| Compound | Space group | System | Method | Gd isomer shift relative to the SmPd3 source [mm/s] | eQV_zz(Gd) [mm/s] | Vzz(Gd) [×10²¹ V/m²] | (Vxx − Vyy)/Vzz at the Gd site |
|---|---|---|---|---|---|---|---|
| RbGdMnTe3 | Cmcm | 155Gd Mössbauer spectrum | r2SCAN+rVV10 | 0.54 | 2.41 | 5.49 | 0.06 |